Simulation summary

Task: estimate the MS1 result for CrPt6Sn (P4/mmm).
Answer: near-Fermi-level density of states (DOS, window half-width ≈ 0.2 eV) 0.868 states/eV per atom, near-EF spin polarization 49.23 % and largest local spin magnetic moment μ_spin 2.835 Bohr magnetons

Q: What does DFT-r2SCAN give for WRhIr2 (Ama2)?
A: The ωp is 4.55 eV, the root-mean-square Fermi velocity is 4.41 ×10⁵ m/s, the resistivity–mean free path product (ρλ) is 11.4 ×10⁻¹⁶ Ω m², the minimum plasma frequency is 4.39 eV, the largest intraband plasma frequency is 4.70 eV and the ρλ product along the best axis is 10.9 ×10⁻¹⁶ Ω m².

Task: estimate the r2SCAN+U result for Gd2V2O7 (Fd-3m) (remark: has imaginary modes; may be too low, without LO-TO splitting).
Answer: upper limit of the phonon spectrum 744 1/cm

Task: estimate the DFT-r2SCAN result for YZr₅O₁₂ (P1, triclinic).
Answer: isochoric specific heat capacity (298 K) 0.468 kJ/(kg K)